Computed values

Task: estimate the r²SCAN+rVV10 result for Hf3Se5Te (#156).
Answer: cell volume 235.0 Å³ and number of formula units Z 1

Q: What does r²SCAN+U give for AgCrF3 (P-1)?
A: The cell volume is 135.0 Å³ and the number of atoms in the cell is 10.

Task: estimate the rSCAN result for BaRhAl6 (#123).
Answer: cell volume (Z = 1) 163.9 Å³

Q: What does LDA give for SrPb2Se3 (#71)?
A: The cell volume (Z = 2) is 336.5 Å³.